DFT results

## orthorhombic Ni2Pt5Ge in Pbam
r2SCAN results
mean Bader charge (Ni): 0.53 e
mean Bader charge (Pt): -0.37 e
mean Bader charge (Ge): 0.82 e

## orthorhombic La3Ru2Zn9 in Immm
r2SCAN results
mean Bader charge (La): 1.32 e
mean Bader charge (Ru): -0.78 e
mean Bader charge (Zn): -0.27 e

## double perovskite Sr2NiWO6 in I4/m
r2SCAN+U results
mean Bader charge (Sr): 1.64 e
mean Bader charge (Ni): 1.38 e
mean Bader charge (W): 3.16 e
mean Bader charge (O): -1.31 e

## α-LiAlO2
r2SCAN results
mean Bader charge (Li): 0.90 e
mean Bader charge (Al): 2.58 e
mean Bader charge (O): -1.74 e

## Sc6NiGa5 in Cmmm
r2SCAN results
mean Bader charge (Sc): 1.41 e
mean Bader charge (Ni): -1.39 e
mean Bader charge (Ga): -1.42 e

## struvite-type RbMgAsO4·6H2O
r2SCAN+rVV10 results
mean Bader charge (Rb): 0.90 e
mean Bader charge (Mg): 1.78 e
mean Bader charge (H): 0.64 e
mean Bader charge (As): 2.80 e
mean Bader charge (O): -1.32 e

## monoclinic RbMgCoCl5 in C2/c
r2SCAN+U+rVV10 results
mean Bader charge (Rb): 0.87 e
mean Bader charge (Mg): 1.75 e
mean Bader charge (Co): 1.24 e
mean Bader charge (Cl): -0.77 e

## orthorhombic CuPO3 in Pbcm
r2SCAN+rVV10 results
mean Bader charge (Cu): 0.72 e
mean Bader charge (P): 3.86 e
mean Bader charge (O): -1.52 e

## SrInTaO5 in C2/c
r2SCAN results
mean Bader charge (Sr): 1.67 e
mean Bader charge (In): 1.88 e
mean Bader charge (Ta): 3.06 e
mean Bader charge (O): -1.32 e

## monoclinic Pd8P2Te in C2/m
r2SCAN results
mean Bader charge (Pd): -0.05 e
mean Bader charge (P): 0.07 e
mean Bader charge (Te): 0.22 e

## hexagonal Hf6NiTe2 in P-62m
r2SCAN results
mean Bader charge (Hf): 0.91 e
mean Bader charge (Ni): -2.01 e
mean Bader charge (Te): -1.74 e

## triclinic C8H36N4O16P4 in P-1
r2SCAN+rVV10 results
mean Bader charge (C): -0.08 e
mean Bader charge (H): 0.39 e
mean Bader charge (P): 3.65 e
mean Bader charge (O): -1.45 e
mean Bader charge (N): -1.16 e

## monoclinic CsNa3Hg in P2_1/m
r2SCAN results
mean Bader charge (Cs): 0.52 e
mean Bader charge (Na): 0.46 e
mean Bader charge (Hg): -1.90 e

## cubic Ca3Pd4Sn4 in I-43m
r2SCAN results
mean Bader charge (Ca): 1.41 e
mean Bader charge (Pd): -0.90 e
mean Bader charge (Sn): -0.16 e

## trigonal Pd31Si12 in P321
r2SCAN results
mean Bader charge (Pd): -0.33 e
mean Bader charge (Si): 0.85 e

## hexagonal WO3 in P6_3cm
r2SCAN results
mean Bader charge (W): 3.18 e
mean Bader charge (O): -1.06 e

## C4H8CuN2O6 in P21/c
r2SCAN+U+rVV10 results
mean Bader charge (N): -1.36 e
mean Bader charge (H): 0.30 e
mean Bader charge (Cu): 1.32 e
mean Bader charge (C): 1.62 e
mean Bader charge (O): -1.25 e

## Na5LiNi2(CO3)2(PO4)2 in Pm
r2SCAN+U results
mean Bader charge (Na): 0.89 e
mean Bader charge (Li): 0.91 e
mean Bader charge (Ni): 1.39 e
mean Bader charge (C): 2.34 e
mean Bader charge (P): 3.86 e
mean Bader charge (O): -1.47 e

## monoclinic Cs3PbF6 in P2_1/c
r2SCAN results
mean Bader charge (Cs): 0.92 e
mean Bader charge (Pb): 1.95 e
mean Bader charge (F): -0.79 e

## monoclinic Y3AgGa3 in C2/m
r2SCAN results
mean Bader charge (Y): 1.61 e
mean Bader charge (Ag): -1.03 e
mean Bader charge (Ga): -1.27 e

## tetragonal Ti2CrNi in P4/mmm
r2SCAN results
mean Bader charge (Ti): 1.13 e
mean Bader charge (Cr): -0.90 e
mean Bader charge (Ni): -1.35 e

## monoclinic Ba5Ge4 in C2/m
r2SCAN results
mean Bader charge (Ba): 1.11 e
mean Bader charge (Ge): -1.39 e

## orthorhombic (H3O)F in Pnma
r2SCAN+rVV10 results
mean Bader charge (O): -1.28 e
mean Bader charge (H): 0.69 e
mean Bader charge (F): -0.78 e

## rhombohedral La3Pt8Ag in R3m
r2SCAN results
mean Bader charge (La): 1.61 e
mean Bader charge (Pt): -0.61 e
mean Bader charge (Ag): 0.04 e

## monoclinic La2RuCu in P2_1/m
r2SCAN results
mean Bader charge (La): 1.17 e
mean Bader charge (Ru): -1.49 e
mean Bader charge (Cu): -0.85 e

## trigonal LaInMo2O8 in P-3m1
r2SCAN+U results
mean Bader charge (La): 2.30 e
mean Bader charge (In): 0.92 e
mean Bader charge (Mo): 2.76 e
mean Bader charge (O): -1.09 e

## Rb7TeCl5 in Cmcm
r2SCAN+rVV10 results
mean Bader charge (Rb): 0.83 e
mean Bader charge (Te): -1.49 e
mean Bader charge (Cl): -0.86 e

## BaMgTaN3 in Cmcm
r2SCAN results
mean Bader charge (Ba): 1.40 e
mean Bader charge (Mg): 1.71 e
mean Bader charge (Ta): 2.46 e
mean Bader charge (N): -1.86 e

## orthorhombic Pr3TaO7 in Cmcm
r2SCAN results
mean Bader charge (Pr): 2.23 e
mean Bader charge (Ta): 3.01 e
mean Bader charge (O): -1.39 e

## TaCoRu in P63/mmc
r2SCAN results
mean Bader charge (Ta): 1.34 e
mean Bader charge (Co): -0.62 e
mean Bader charge (Ru): -0.72 e

## tetragonal Ca2MnRh4As3 in P-4m2
r2SCAN results
mean Bader charge (Ca): 1.42 e
mean Bader charge (Mn): 0.72 e
mean Bader charge (Rh): -0.63 e
mean Bader charge (As): -0.35 e

## K3BaCu7S6 in C2/m
r2SCAN results
mean Bader charge (K): 0.81 e
mean Bader charge (Ba): 1.49 e
mean Bader charge (Cu): 0.35 e
mean Bader charge (S): -1.06 e